Calculated properties

| crystal | theory | unit-cell volume (2 atoms) [Å³] |
|---|---|---|
| body-centered cubic Pd | r²SCAN | 30.06 |